Simulation summary

| crystal | symmetry | functional | energy above the convex hull [meV/atom] | cohesive energy [eV/atom] | density of states at the Fermi level [per eV per atom] | unrenormalised electronic heat capacity coefficient [mJ/(mol K²)] | density [g/cm3] | formation energy with SOC [eV/atom] |
|---|---|---|---|---|---|---|---|---|
| SnGa8Ag6 | R-3 | r²SCAN | 88 | 2.80 | 0.36 | 12.9 | 7.98 | 0.081 |